Crystal; Space group; System; Method; Remark; Result
C10H24CuN4O14; P-1; -; HSE; -; calculated band-gap energy 4.5 eV
F-43m CdSe(111)A on P63/mmc LaSeF(0001); -; -; r2SCAN+rVV10 with HSE06 band edges; -; "valence band offset Ev(film) − Ev(substrate) 0.08 eV; conduction band offset Ec(film) − Ec(substrate) -0.98 eV"
triclinic C12H26Cl4N2O2Pt; P-1, #2; -; r2SCAN+rVV10 shifted to the HSE06 gap; -; "E_onset (direct absorption, α = 1/μm) 3.83 eV; calculated absorption onset relative to the band gap 0.24 eV; E_onset (direct absorption, α = 10/μm) 4.34 eV; coefficient of direct absorption for 589 nm light 0.00 per μm; photovoltaic efficiency limit of a 0.5 μm film from direct optical transitions 0.3 %"
hexagonal LaGaSi; P-6m2, #187; -; GGA-PBEsol; doubtful: two programs disagree under PBEsol; "average vF 4.444 10⁵ m/s; direction-averaged Drude plasma frequency 2.738 eV; ħω_p,ab 2.929 eV"
(01-12) CdGeO3 ilmenite surface; -; outermost layer O, subsurface CdO, from the bulk band edges; r²SCAN; -; surface ionization potential 7.0 eV
trigonal InAl5P2As4; P3m1, #156; -; MS1; -; ΔEf -0.6 eV per atom
tetragonal LaGe2NbO8; I-4, #82; v(Nb)× defect, 60-atom supercell; GGA-PBEsol; -; "total spin magnetic moment of the cell 3 Bohr magnetons; largest local magnetic moment (spin contribution) 0.389 Bohr magnetons"
Li2HgSiSSe3; Cm; -; HSE; -; average nearest-neighbor distance at the 4-coordinate Li site 2.499 Å